Calculated properties

We ran HSEsol on MgAl2Se4 (R3m) and found that its unit cell volume (hexagonal axes) is 485.5 Å³ and its number of atoms in the cell is 21. When tetragonal CuKC2 (P42/mmc) is calculated with r²SCAN+D4, the unit cell volume is 176.4 Å³ and the number of formula units Z is 2. When orthorhombic AlGa2As3 (C2221) is calculated with LDA, the unit cell volume is 534.1 Å³ and the number of atoms in the cell is 24. We ran r²SCAN+rVV10 on alpha-Bi2O5Se and found that its unit cell volume (Z = 8) is 1007 Å³.